Simulation summary

GGA-PBEsol gives spinel CdCr2Se4 [Fd-3m] a magnetic moment of 6.00 μB per formula unit. PBE+U predicts that Gd2Ru2RhAl9 [Cmcm] has a net moment per formula unit of 0.00 μB. r²SCAN gives Bi4Rh4O13 [F-43m] a magnetic moment per formula unit of 0.00 μB. r²SCAN predicts that CaLa2Th(BO3)4 [P-1] has a magnetic moment of 0.00 μB/formula unit. GGA-PBE predicts that Bi2SnO2F4 [Cmcm] has a net magnetic moment of 0.00 μB per formula unit. r²SCAN predicts that LaB2C6 [Amm2] has a total spin moment of 0.00 μB per formula unit. GGA-PBEsol predicts that HfRhGe [P-62m] has a magnetic moment of 0.00 μB per formula unit. r2SCAN+D4 predicts that Si3(NH3)NH4Br7 [P1] has a total spin moment of 0.00 μB/formula unit. GGA-PBE gives tetragonal Fe2As [P4/nmm] (remark: other calculations of this phase find no net moment) a magnetic moment of 3.31 μB/formula unit. GGA-PBE gives SrYbIn2Sn2 [P-6m2] a magnetic moment per formula unit of 0.00 μB. GGA-PBE predicts that TiCo [P4/nmm] (remark: another spin order may be lower) has a net moment of 1.05 μB/formula unit. HSE predicts that CoAu3In2 [Cm] (remark: another spin order may be lower) has a total magnetic moment per formula unit of 1.75 μB.